Calculated properties

Formula  Symmetry  Method  Remark  Result
In₂Al₂As₃Sb  R3m  HSE06  -  unit cell volume (hexagonal axes, 24 atoms) 650.3 Å³
Mg₂MnN₂ (magnesium manganese nitride)  C2/m  r2SCAN  -  unit cell volume 236.6 Å³; number of formula units Z 4; volume per atom 11.83 Å³
FeCo₄Pt₆Rh intermetallic  Pmm2  HSE06  doubtful  unit cell volume 170.8 Å³; number of formula units Z 1
LiSc₂Os intermetallic  Fm3̄m  r2SCAN  -  unit cell volume 276.2 Å³; number of formula units Z 4
NiAs-type NbS  -  vdW-DF3-opt1  -  volume of the unit cell 61.45 Å³; number of formula units Z 2
Ga3As2Sb  P3m1  LDA  -  unit cell volume (Z = 1) 144.5 Å³
Ho2Cu4As5  I4/mmm  r2SCAN+rVV10  -  conventional cell volume 380.8 Å³; number of formula units Z 2
Li8As2Se  R-3m  r2SCAN+rVV10  -  volume of the unit cell (hexagonal axes, 33 atoms) 542.2 Å³; volume per atom 16.43 Å³
Na₂Zn₂GeSn  P6̄m2  r2SCAN  -  cell volume V (6 atoms) 127.1 Å³
In  R3̄m  PET-OMAD-S (machine-learned potential)  -  cell volume (hexagonal axes) 1150 Å³; number of atoms in the cell 36
Th₂N₂S  P3̄m1  HSE06  -  cell volume V (5 atoms) 96.00 Å³
CdTe (cadmium telluride)  Pbca  PBEsol  -  unit-cell volume 576.9 Å³; number of formula units Z 8